HfTa5C5 (C2/m), neutral Ta vacancy (site 1 of 3), 33-atom cell; HSE06 hybrid DFT; density of states within about 0.4 eV of the Fermi energy 0.231 states/eV per atom
K$_{2}$CrCl$_{5}$·H$_{2}$O (Pnma); r2SCAN+U; mean phonon frequency ⟨ω⟩ for K atoms 94 cm-1; mean phonon frequency ⟨ω⟩ for Cr atoms 257 cm-1; mean phonon frequency ⟨ω⟩ for O atoms 444 cm-1; mean phonon frequency ⟨ω⟩ for H atoms 1631 cm-1; mean phonon frequency ⟨ω⟩ for Cl atoms 160 cm-1
BaLaNO (R3m), +0.5% biaxial strain in the (10-10) plane; r2SCAN meta-GGA; wavenumber of the lowest-lying optical phonon at the Brillouin zone centre (negative if imaginary) 55.37 cm-1
ScSi/CdS(10-10) metal-semiconductor junction; r2SCAN meta-GGA; interfacial energy -2.01 J/m^2
Sc$_{4}$Ag$_{2}$InGa (R-3m); r2SCAN meta-GGA; number of electrons in occupied 3d states per Sc atom 1.8; centre of gravity of the occupied Sc 3d states with respect to the Fermi energy -1.80 eV; number of electrons in occupied 4d states per Ag atom 9.7; centre of gravity of the occupied Ag 4d states with respect to the Fermi energy -5.34 eV; number of electrons in occupied 5s states per In atom 1.3; centre of gravity of the occupied In 5s states with respect to the Fermi energy -6.09 eV
MgZn$_{3}$Se$_{4}$ (P3m1); BLYP; formation enthalpy -0.95 eV per atom
(103) La$_{3}$Rh$_{4}$P$_{4}$ surface (Immm); r2SCAN meta-GGA; surface energy γ 1.15 J/m^2
body-centered cubic tantalum; r2SCAN meta-GGA; Drude plasma frequency 8.9 eV; rms Fermi velocity 0.67 ×10⁶ m/s; electronic density of states N(E$_{F}$) for both spin directions 1.22 per eV per atom; electron–phonon coupling constant λ 1.02; transport EPC parameter 0.98; median phonon energy weighted by α_tr²F(ω)/ω 13 meV; vs measured: plasma energy 6.2 eV, electron–phonon coupling constant 0.7 (tunnelling)